Calculated properties

monoclinic Bi<sub>8</sub>Ag<sub>3</sub>S<sub>13</sub> (space group C2/m)
functional: r²SCAN+rVV10
K<sub>0</sub>: 55 GPa

Pd4Si (space group Cmmm)
functional: DFT (PBEsol)
K<sub>0</sub>: 188 GPa
experiment: Pd4Si (amorphous): bulk modulus 178.5 GPa

hexagonal Ga<sub>2</sub>PtMg<sub>3</sub>Y<sub>3</sub> (space group P-62m)
functional: DFT (r2SCAN)
K<sub>0</sub>: 72 GPa

orthorhombic CaLiGe<sub>2</sub> (space group Pnma)
functional: DFT (r2SCAN)
K<sub>0</sub>: 46 GPa

orthorhombic Zn<sub>7</sub>Ni<sub>5</sub>Ca (space group Imm2)
functional: DFT (r2SCAN)
K<sub>0</sub>: 121 GPa

MgHfSb (space group Fmmm)
functional: PET-OMat-S (machine-learned potential)
K<sub>0</sub>: 72 GPa

Mn4Fe8NiPd (space group C2)
functional: MACE-MPA-0 (machine-learned potential)
K<sub>0</sub>: 118 GPa

SrScZn2Ga2 (space group P-3m1)
functional: DFT (r2SCAN)
K<sub>0</sub>: 62 GPa

G-phase Al<sub>16</sub>Co<sub>7</sub>Hf<sub>6</sub>
functional: DFT (r2SCAN)
K<sub>0</sub>: 144 GPa

cubic NbSc<sub>3</sub>O (space group Pm-3m)
functional: DFT (r2SCAN)
K<sub>0</sub>: 106 GPa

cubic rubidium hexachlorotechnetate (space group Fm-3m)
functional: r²SCAN+rVV10
K<sub>0</sub>: 19 GPa

cubic VGaBa<sub>2</sub>O<sub>6</sub> (space group Fm-3m)
functional: DFT (PBEsol)
K<sub>0</sub>: 169 GPa

Hf5Al3 (space group I4/mcm)
functional: PET-OMat-S (machine-learned potential)
K<sub>0</sub>: 113 GPa

orthorhombic Al<sub>2</sub>Pd<sub>3</sub>La<sub>2</sub> (space group Cmcm)
functional: DFT (r2SCAN)
K<sub>0</sub>: 88 GPa

orthorhombic dipotassium trithionate (space group Pnma)
functional: DFT (r2SCAN)
K<sub>0</sub>: 19 GPa

tetragonal Ga<sub>2</sub>SiS (space group I-42d)
functional: DFT (r2SCAN)
K<sub>0</sub>: 69 GPa